First-principles data

Ag2BeSnS4 (space group I-42m) by r2SCAN with spin–orbit coupling (remark: The undoped crystal's own electrons and holes change the coefficient by 10 μV/K or more up to 10¹⁹ per cm³ at 900 K, and the second set's often at heavier doping and lower temperature too. Those values, of which some even have their sign reversed, hang on the gap, and on giving electrons and holes the same relaxation time. r2SCAN usually makes a gap too narrow. HSE06 gives these bands a gap of 1.45 eV) => ratio of a-axis electrical conductivity to relaxation time at 600 K without doping 0.0039 ×10¹⁸ per Ω m s, ratio of a-axis electrical conductivity to relaxation time at 900 K without doping 0.093 ×10¹⁸ per Ω m s, intrinsic c-axis conductivity normalised by the relaxation time τ at 600 K 0.0021 ×10¹⁸ per Ω m s, intrinsic c-axis conductivity normalised by the relaxation time τ at 900 K 0.047 ×10¹⁸ per Ω m s
cubic dipotassium hexabromoplatinate by r2SCAN with spin–orbit coupling (remark: The undoped crystal's own electrons and holes change the coefficient by 10 μV/K or more up to 10¹⁸ per cm³ at 900 K, and the second set's often at heavier doping and lower temperature too. Those values hang on the gap, and on giving electrons and holes the same relaxation time. r2SCAN usually makes a gap too narrow. HSE06 gives these bands a gap of 1.94 eV) => ratio of electrical conductivity to relaxation time at 600 K without doping 0.00011 ×10¹⁸ per Ω m s, ratio of electrical conductivity to relaxation time at 900 K without doping 0.010 ×10¹⁸ per Ω m s
ordered In0.5Ga0.5N (space group I-42d) by HSE06 with spin–orbit coupling => ratio of a-axis electrical conductivity to relaxation time at 900 K without doping 0.00070 ×10¹⁸ per Ω m s, intrinsic c-axis conductivity normalised by the relaxation time τ at 900 K 0.00071 ×10¹⁸ per Ω m s
Mg2Cd3TeS4 (space group I-4m2) by r2SCAN with spin–orbit coupling => ratio of electrical conductivity to relaxation time at 900 K without doping 0.0023 ×10¹⁸ per Ω m s
CaFSbZn (space group P4/nmm) by r2SCAN with spin–orbit coupling (remark: The undoped crystal's own electrons and holes change the coefficient by 10 μV/K or more up to 10¹⁹ per cm³ at 600 K and up to 10¹⁹ at 900 K, and the second set's often at heavier doping and lower temperature too. Those values, of which some even have their sign reversed, hang on the gap, and on giving electrons and holes the same relaxation time. r2SCAN usually makes a gap too narrow. HSE06 gives these bands a gap of 0.76 eV) => ratio of electrical conductivity to relaxation time at 300 K without doping 0.0020 ×10¹⁸ per Ω m s, ratio of electrical conductivity to relaxation time at 600 K without doping 0.21 ×10¹⁸ per Ω m s, ratio of electrical conductivity to relaxation time at 900 K without doping 1.3 ×10¹⁸ per Ω m s
rock-salt cadmium(II) selenide by HSE06 with spin–orbit coupling => ratio of electrical conductivity to relaxation time at 300 K without doping 0.026 ×10¹⁸ per Ω m s, ratio of electrical conductivity to relaxation time at 600 K without doping 1.2 ×10¹⁸ per Ω m s, ratio of electrical conductivity to relaxation time at 900 K without doping 5.3 ×10¹⁸ per Ω m s
hexagonal gallium monotelluride (space group P6_3/mmc) by r2SCAN with spin–orbit coupling (remark: The undoped crystal's own electrons and holes change the coefficient by 10 μV/K or more up to 10¹⁸ per cm³ at 600 K and up to 10¹⁹ at 900 K, and the second set's often at heavier doping and lower temperature too. Those values hang on the gap, and on giving electrons and holes the same relaxation time. r2SCAN usually makes a gap too narrow. HSE06 gives these bands a gap of 0.78 eV) => ratio of electrical conductivity to relaxation time at 300 K without doping 0.00029 ×10¹⁸ per Ω m s, ratio of electrical conductivity to relaxation time at 600 K without doping 0.059 ×10¹⁸ per Ω m s, ratio of electrical conductivity to relaxation time at 900 K without doping 0.45 ×10¹⁸ per Ω m s
Cu2O4W (space group P-1) by r2SCAN with spin–orbit coupling (remark: The undoped crystal's own electrons and holes change the coefficient by 10 μV/K or more up to 10¹⁹ per cm³ at 900 K, and the second set's often at heavier doping and lower temperature too. Those values, of which some even have their sign reversed, hang on the gap, and on giving electrons and holes the same relaxation time. r2SCAN usually makes a gap too narrow. HSE06 gives these bands a gap of 2.29 eV; The holes are so heavy that they may hop rather than move in bands, which the calculation assumes) => ratio of electrical conductivity to relaxation time at 600 K without doping 4.8e-05 ×10¹⁸ per Ω m s, ratio of electrical conductivity to relaxation time at 900 K without doping 0.0036 ×10¹⁸ per Ω m s
B2Ir6Sn5 (space group P-62m) by HSE06 with spin–orbit coupling => ratio of electrical conductivity to relaxation time at 300 K without doping 180 ×10¹⁸ per Ω m s, ratio of electrical conductivity to relaxation time at 600 K without doping 190 ×10¹⁸ per Ω m s, ratio of electrical conductivity to relaxation time at 900 K without doping 190 ×10¹⁸ per Ω m s
K2P2Pd (space group Cmcm) by r2SCAN with spin–orbit coupling (remark: The undoped crystal's own electrons and holes change the coefficient by 10 μV/K or more up to 10¹⁸ per cm³ at 900 K, and the second set's often at heavier doping and lower temperature too. Those values hang on the gap, and on giving electrons and holes the same relaxation time. r2SCAN usually makes a gap too narrow. HSE06 gives these bands a gap of 1.77 eV) => ratio of electrical conductivity to relaxation time at 600 K without doping 0.00081 ×10¹⁸ per Ω m s, ratio of electrical conductivity to relaxation time at 900 K without doping 0.041 ×10¹⁸ per Ω m s
NiP4Si3 (space group I-42m) by HSE06 with spin–orbit coupling => ratio of electrical conductivity to relaxation time at 600 K without doping 0.0025 ×10¹⁸ per Ω m s, ratio of electrical conductivity to relaxation time at 900 K without doping 0.087 ×10¹⁸ per Ω m s
Al2CNOSc (space group R-3m) by HSE06 with spin–orbit coupling => ratio of electrical conductivity to relaxation time at 600 K without doping 0.00035 ×10¹⁸ per Ω m s, ratio of electrical conductivity to relaxation time at 900 K without doping 0.018 ×10¹⁸ per Ω m s